First-principles data

According to r2SCAN+rVV10, C20H18N4 (space group P-1) has an elastic constant (C44) of 13.4 GPa, an elastic constant (C55) of 7.0 GPa, an elastic constant (C66) of 4.9 GPa, an elastic constant (C14) of 3.1 GPa, an elastic constant (C15) of 1.1 GPa and an elastic constant (C16) of 0.2 GPa.
At the r2SCAN+rVV10 level, Fm-3m TaN(100) on P-421m BaS3(001) shows a shortest distance across of 2.24 Å and an interface dipole of -1.98 eV.
At the HSE06 level, AgNO3 (space group R-3c) shows a calculated band gap of 0.0 eV.
According to r²SCAN, ThGe2 (space group Cmcm) has a plasma frequency of 3.32 eV, a rms Fermi velocity of 5.28 ×10⁵ m/s, a resistivity times mean free path of 25.9 ×10⁻¹⁶ Ω m², a lowest plasma frequency of 2.05 eV, a highest plasma frequency of 3.99 eV and a resistivity times mean free path along best axis of 18.1 ×10⁻¹⁶ Ω m².
At the r2SCAN+rVV10 level, NpIn2SrCl8 (space group P2/m) shows a nearest neighbours (Np–Cl) of 2.83 Å, a nearest neighbours (In–Cl) of 2.95 Å and a nearest neighbours (Sr–Cl) of 2.97 Å.
At the r²SCAN level, Y3PSe2 (space group Immm) shows an interband ε2 (3 eV) of 2.9 and an interband ε2 (5 eV) of 7.9.
At the r²SCAN level, PbHgCs2 (space group Cmcm) shows a nearest neighbours (Hg–Pb) of 2.86 Å and a nearest neighbours (Cs–Hg) of 3.95 Å.
At the r2SCAN+U level, CaMnB2O6 (space group R-3) shows an isochoric specific heat at 298 K of 0.721 J/(g K).
At the r2SCAN+rVV10 level, CuMg2 (space group Fddd) shows a bulk modulus of 63 GPa.
At the r²SCAN level, MnRuBe4 (space group F-43m) shows a unscreened plasma energy of free electrons of 3.84 eV, a lowest plasmon of 21.28 eV, a sunlight absorbed by an opaque piece of 45 %, a daylight through a 10 nm film of 14 % and a mean interband ε2 from 800 to 2500 nm of 30.
At the r²SCAN level, Nb3Rh4Zn (space group Pmma) shows a plasma frequency of 3.17 eV, a rms Fermi velocity of 3.20 ×10⁵ m/s, a resistivity times mean free path of 16.8 ×10⁻¹⁶ Ω m², a lowest plasma frequency of 3.07 eV, a highest plasma frequency of 3.31 eV and a resistivity times mean free path along best axis of 15.9 ×10⁻¹⁶ Ω m².
According to r2SCAN+rVV10, MnGdRbSe3 (space group Cmcm) has an energy above hull of 0.0 meV/atom, a cohesive energy of 4.43 eV/atom and a density of 5.10 g/cm³.